Formula, Space group, System, Functional, Remark, Result
FeCoAlSi, "Pmmm, #47", -, r2SCAN, -, single-crystal elastic constant C44 157 GPa; single-crystal elastic constant C55 163 GPa; single-crystal elastic constant C66 167 GPa
"tetragonal MgSiAs2 (001) deposited on cubic Si (100), fit 3", -, -, r2SCAN+rVV10, this method missed its lab check, barrier height for holes going from MgSiAs2 to Si -0.55 eV; barrier height for electrons going from Si to MgSiAs2 0.15 eV
NbCrGaC, P-3m1, -, r2SCAN, -, magnetic moment per atom 0.00 μB per atom
film of cubic PbS (100) on NaCl-type NaI (100), -, -, r2SCAN+rVV10, -, work of interfacial separation 0.28 J/m^2; shortest interfacial contact distance 3.03 Å; interfacial dipole 0.07 eV
Ag2SnSe3, "Imm2, #44", Ag antisite on the Sn site, r2SCAN+rVV10 with HSE06 band edges, -, number of unpaired electrons in the 0 charge state 1
zinc telluride, -, -, "full matrix elements in PBEsol, on HSE06's bands", -, full-matrix-element electron mobility 1300 cm²/Vs
Ca3C3Se, "P3m1, #156", -, r2SCAN, -, C 2p orbital occupancy per atom 3.6; Se 4p orbital occupancy per atom 5.4; VBM-referenced center of mass of the occupied Se 4p partial DOS -2.82 eV
amorphous Ti0.5Bi0.45Ge0.05O1.78, -, -, r2SCAN+rVV10, a learned potential made the glass, "cv (harmonic, 100 K) 0.162 J/(g K); cv (harmonic, 150 K) 0.233 J/(g K); cv (harmonic, 200 K) 0.288 J/(g K); cv (harmonic, 250 K) 0.329 J/(g K); cv (harmonic, 300 K) 0.358 J/(g K); cv (harmonic, 400 K) 0.395 J/(g K)"
Mn4ZnInC2, P-6m2, -, r2SCAN, -, unscreened Drude plasma frequency ħω_p 2.50 eV; lowest plasmon energy 12.71 eV; solar absorptance αs (opaque) 45 %; daylight transmission at 10 nm thickness 22 %; spectral extent of optical hyperbolicity 0.00 eV; average interband contribution to Im(ε) in the 800–2500 nm range 44
CsPrCdTe3, "Cmcm, #63", -, r2SCAN+rVV10, -, single-crystal elastic constant C11 47.6 GPa; single-crystal elastic constant C12 12.9 GPa; single-crystal elastic constant C13 9.4 GPa; single-crystal elastic constant C22 24.1 GPa; single-crystal elastic constant C23 9.1 GPa; single-crystal elastic constant C33 59.1 GPa
magnesium telluride, "R3m, #160", -, HSE06, -, high-frequency dielectric constant ε∞ 4.99; refractive index (RI) 2.23; birefringence 0.016; below-gap reflectance 0.145; electronic polarizability 9.10 Å³ per formula unit
Ni3IrSi2, "Pmc21, #26", -, r2SCAN, -, V/N 11.6 A^3/atom
Pt2HfO6, "P-31m, #162", -, r2SCAN, -, electron effective mass for density of states calculations 2.6 mₑ; CB effective density of states at 300 K 1e+20 cm^-3; energy of the next conduction band above the lowest one 0.00 eV; hole effective mass mh* 3.5 mₑ; hole DOS effective mass 12 mₑ; NV (300 K) 1e+21 cm^-3
HfFe5, F-43m, at 7.5 GPa, r2SCAN, -, lowest Γ-point phonon frequency excluding acoustic modes (imaginary reported as negative) 174.2 cm^-1
Cu2AgAu8, "Cmmm, #65", -, r2SCAN, -, total DOS at the Fermi energy calculated with SOC 0.25 per eV per atom
Ba3Lu4O9, "R3, #146", -, r2SCAN + spin-orbit coupling, -, magnitude of the valence-band spin splitting 1 meV; valence-band linear Rashba/Dresselhaus spin-splitting coefficient 0.06 eV Å; conduction-band spin splitting Δc 0.00 meV